Measurements on PbTiO3 (distorted CaTiO3 type, P4mm) find a standard entropy of 26.75 cal/(mol K) (298 K). r2SCAN meta-GGA predicts that pre-perovskite PbTiO3 [I4/m] has a vibrational contribution to the entropy at 50 K of 15.0 J/(mol K), a vibrational contribution to the entropy at 100 K of 39.0 J/(mol K), a vibrational contribution to the entropy at 200 K of 84.5 J/(mol K), a vibrational contribution to the entropy at 298 K of 121.0 J/(mol K), a vibrational contribution to the entropy at 600 K of 197.0 J/(mol K) and a vibrational contribution to the entropy at 1000 K of 258.5 J/(mol K). r2SCAN+rVV10 predicts that Ga2Se2S [I41md] has a vibrational contribution to the entropy at 50 K of 25.5 J/(mol K), a vibrational contribution to the entropy at 100 K of 65.5 J/(mol K), a vibrational contribution to the entropy at 200 K of 129.0 J/(mol K), a vibrational contribution to the entropy at 298 K of 173.5 J/(mol K), a vibrational contribution to the entropy at 600 K of 257.0 J/(mol K) and a vibrational contribution to the entropy at 1000 K of 320.0 J/(mol K). r2SCAN+U predicts that SrCeI4 [C2/c] has a vibrational contribution to the entropy at 50 K of 69.0 J/(mol K), a vibrational contribution to the entropy at 100 K of 151.8 J/(mol K), a vibrational contribution to the entropy at 200 K of 249.0 J/(mol K), a vibrational contribution to the entropy at 298 K of 307.8 J/(mol K), a vibrational contribution to the entropy at 600 K of 411.6 J/(mol K) and a vibrational contribution to the entropy at 1000 K of 487.8 J/(mol K). r2SCAN meta-GGA gives Y3(BO3)S3 [P-1] a vibrational contribution to the entropy at 50 K of 14 J/(mol K), a vibrational contribution to the entropy at 100 K of 59 J/(mol K), a vibrational contribution to the entropy at 200 K of 153 J/(mol K), a vibrational contribution to the entropy at 298 K of 225 J/(mol K), a vibrational contribution to the entropy at 600 K of 375 J/(mol K) and a vibrational contribution to the entropy at 1000 K of 495 J/(mol K). r2SCAN+U gives Ag2FeInO4 [P-3m1] a vibrational contribution to the entropy at 50 K of 24.0 J/(mol K), a vibrational contribution to the entropy at 100 K of 65.6 J/(mol K), a vibrational contribution to the entropy at 200 K of 140.8 J/(mol K), a vibrational contribution to the entropy at 298 K of 201.6 J/(mol K), a vibrational contribution to the entropy at 600 K of 326.4 J/(mol K) and a vibrational contribution to the entropy at 1000 K of 424.8 J/(mol K). r2SCAN+rVV10 gives CsDyCdTe3 [Cmcm] a vibrational contribution to the entropy at 50 K of 64.8 J/(mol K), a vibrational contribution to the entropy at 100 K of 142.2 J/(mol K), a vibrational contribution to the entropy at 200 K of 237.6 J/(mol K), a vibrational contribution to the entropy at 298 K of 295.8 J/(mol K), a vibrational contribution to the entropy at 600 K of 399.6 J/(mol K) and a vibrational contribution to the entropy at 1000 K of 475.8 J/(mol K). r2SCAN+rVV10 predicts that CsHoZnTe3 [Cmcm] has a vibrational contribution to the entropy at 50 K of 58.8 J/(mol K), a vibrational contribution to the entropy at 100 K of 133.2 J/(mol K), a vibrational contribution to the entropy at 200 K of 227.4 J/(mol K), a vibrational contribution to the entropy at 298 K of 285.0 J/(mol K), a vibrational contribution to the entropy at 600 K of 388.8 J/(mol K) and a vibrational contribution to the entropy at 1000 K of 464.4 J/(mol K). r2SCAN meta-GGA gives LaAuO2 [P63/mmc] a vibrational contribution to the entropy at 50 K of 24.0 J/(mol K), a vibrational contribution to the entropy at 100 K of 52.0 J/(mol K), a vibrational contribution to the entropy at 200 K of 95.2 J/(mol K), a vibrational contribution to the entropy at 298 K of 127.2 J/(mol K), a vibrational contribution to the entropy at 600 K of 190.8 J/(mol K) and a vibrational contribution to the entropy at 1000 K of 240.4 J/(mol K). r2SCAN meta-GGA gives Zr3ZnN [Cmcm] a vibrational contribution to the entropy at 50 K of 9.5 J/(mol K), a vibrational contribution to the entropy at 100 K of 40.0 J/(mol K), a vibrational contribution to the entropy at 200 K of 97.0 J/(mol K), a vibrational contribution to the entropy at 298 K of 139.0 J/(mol K), a vibrational contribution to the entropy at 600 K of 220.5 J/(mol K) and a vibrational contribution to the entropy at 1000 K of 283.0 J/(mol K). r2SCAN+rVV10 predicts that Fe2SeS [P4mm] has a vibrational contribution to the entropy at 50 K of 13.6 J/(mol K), a vibrational contribution to the entropy at 100 K of 39.6 J/(mol K), a vibrational contribution to the entropy at 200 K of 87.6 J/(mol K), a vibrational contribution to the entropy at 298 K of 122.0 J/(mol K), a vibrational contribution to the entropy at 600 K of 188.4 J/(mol K) and a vibrational contribution to the entropy at 1000 K of 238.8 J/(mol K). r2SCAN meta-GGA gives Sr2CuRhO6 [I4/m] a vibrational contribution to the entropy at 50 K of 17 J/(mol K), a vibrational contribution to the entropy at 100 K of 63 J/(mol K), a vibrational contribution to the entropy at 200 K of 158 J/(mol K), a vibrational contribution to the entropy at 298 K of 234 J/(mol K), a vibrational contribution to the entropy at 600 K of 392 J/(mol K) and a vibrational contribution to the entropy at 1000 K of 515 J/(mol K). r2SCAN+rVV10 predicts that MgZnSe2 [Cm] has a vibrational contribution to the entropy at 50 K of 18.0 J/(mol K), a vibrational contribution to the entropy at 100 K of 49.2 J/(mol K), a vibrational contribution to the entropy at 200 K of 100.8 J/(mol K), a vibrational contribution to the entropy at 298 K of 136.8 J/(mol K), a vibrational contribution to the entropy at 600 K of 204.0 J/(mol K) and a vibrational contribution to the entropy at 1000 K of 254.4 J/(mol K). r2SCAN+rVV10 predicts that Cs5Br4Cl [Immm] has a vibrational contribution to the entropy at 50 K of 154 J/(mol K), a vibrational contribution to the entropy at 100 K of 300 J/(mol K), a vibrational contribution to the entropy at 200 K of 465 J/(mol K), a vibrational contribution to the entropy at 298 K of 563 J/(mol K), a vibrational contribution to the entropy at 600 K of 736 J/(mol K) and a vibrational contribution to the entropy at 1000 K of 864 J/(mol K). r2SCAN+rVV10 predicts that HgCdTe2 [Pmn21] has a vibrational contribution to the entropy at 50 K of 56.4 J/(mol K), a vibrational contribution to the entropy at 100 K of 106.4 J/(mol K), a vibrational contribution to the entropy at 200 K of 169.2 J/(mol K), a vibrational contribution to the entropy at 298 K of 207.6 J/(mol K), a vibrational contribution to the entropy at 600 K of 276.8 J/(mol K) and a vibrational contribution to the entropy at 1000 K of 327.6 J/(mol K). r2SCAN+rVV10 gives Ba2ZnSe3 [Pnma] a vibrational contribution to the entropy at 50 K of 38.4 J/(mol K), a vibrational contribution to the entropy at 100 K of 105.0 J/(mol K), a vibrational contribution to the entropy at 200 K of 196.2 J/(mol K), a vibrational contribution to the entropy at 298 K of 253.2 J/(mol K), a vibrational contribution to the entropy at 600 K of 356.4 J/(mol K) and a vibrational contribution to the entropy at 1000 K of 432.0 J/(mol K). r2SCAN+rVV10 predicts that AuTa2F12 [P-1] has a vibrational contribution to the entropy at 50 K of 64 J/(mol K), a vibrational contribution to the entropy at 100 K of 158 J/(mol K), a vibrational contribution to the entropy at 200 K of 312 J/(mol K), a vibrational contribution to the entropy at 298 K of 426 J/(mol K), a vibrational contribution to the entropy at 600 K of 660 J/(mol K) and a vibrational contribution to the entropy at 1000 K of 844 J/(mol K). r2SCAN meta-GGA gives La2BiInO7 [Imma] a vibrational contribution to the entropy at 50 K of 20 J/(mol K), a vibrational contribution to the entropy at 100 K of 69 J/(mol K), a vibrational contribution to the entropy at 200 K of 173 J/(mol K), a vibrational contribution to the entropy at 298 K of 256 J/(mol K), a vibrational contribution to the entropy at 600 K of 428 J/(mol K) and a vibrational contribution to the entropy at 1000 K of 563 J/(mol K). r2SCAN meta-GGA gives Ag6HfF12 [R-3] a vibrational contribution to the entropy at 50 K of 116 J/(mol K), a vibrational contribution to the entropy at 100 K of 281 J/(mol K), a vibrational contribution to the entropy at 200 K of 526 J/(mol K), a vibrational contribution to the entropy at 298 K of 694 J/(mol K), a vibrational contribution to the entropy at 600 K of 1009 J/(mol K) and a vibrational contribution to the entropy at 1000 K of 1248 J/(mol K). r2SCAN meta-GGA gives monoclinic SmPO4 a vibrational contribution to the entropy at 50 K of 6.6 J/(mol K), a vibrational contribution to the entropy at 100 K of 26.4 J/(mol K), a vibrational contribution to the entropy at 200 K of 68.4 J/(mol K), a vibrational contribution to the entropy at 298 K of 104.4 J/(mol K), a vibrational contribution to the entropy at 600 K of 185.4 J/(mol K) and a vibrational contribution to the entropy at 1000 K of 255.0 J/(mol K). r2SCAN meta-GGA predicts that ZnTe6O13 [R-3] has a vibrational contribution to the entropy at 50 K of 48 J/(mol K), a vibrational contribution to the entropy at 100 K of 144 J/(mol K), a vibrational contribution to the entropy at 200 K of 324 J/(mol K), a vibrational contribution to the entropy at 298 K of 470 J/(mol K), a vibrational contribution to the entropy at 600 K of 774 J/(mol K) and a vibrational contribution to the entropy at 1000 K of 1018 J/(mol K). r2SCAN meta-GGA gives RbEr(SeO3)Cl2 [P21/c] a vibrational contribution to the entropy at 50 K of 44.8 J/(mol K), a vibrational contribution to the entropy at 100 K of 106.4 J/(mol K), a vibrational contribution to the entropy at 200 K of 197.6 J/(mol K), a vibrational contribution to the entropy at 298 K of 261.6 J/(mol K), a vibrational contribution to the entropy at 600 K of 387.2 J/(mol K) and a vibrational contribution to the entropy at 1000 K of 485.6 J/(mol K). r2SCAN meta-GGA gives Zn2Ga2O5 [R3m] a vibrational contribution to the entropy at 50 K of 9.9 J/(mol K), a vibrational contribution to the entropy at 100 K of 42.3 J/(mol K), a vibrational contribution to the entropy at 200 K of 113.4 J/(mol K), a vibrational contribution to the entropy at 298 K of 175.5 J/(mol K), a vibrational contribution to the entropy at 600 K of 311.4 J/(mol K) and a vibrational contribution to the entropy at 1000 K of 420.3 J/(mol K). r2SCAN meta-GGA gives SrGe2O5 [Cmce] a vibrational contribution to the entropy at 50 K of 9.6 J/(mol K), a vibrational contribution to the entropy at 100 K of 37.6 J/(mol K), a vibrational contribution to the entropy at 200 K of 96.8 J/(mol K), a vibrational contribution to the entropy at 298 K of 149.6 J/(mol K), a vibrational contribution to the entropy at 600 K of 266.4 J/(mol K) and a vibrational contribution to the entropy at 1000 K of 362.4 J/(mol K). r2SCAN meta-GGA predicts that Ba3SrRu2O9 [C2/c] has a vibrational contribution to the entropy at 50 K of 51 J/(mol K), a vibrational contribution to the entropy at 100 K of 136 J/(mol K), a vibrational contribution to the entropy at 200 K of 285 J/(mol K), a vibrational contribution to the entropy at 298 K of 399 J/(mol K), a vibrational contribution to the entropy at 600 K of 633 J/(mol K) and a vibrational contribution to the entropy at 1000 K of 818 J/(mol K).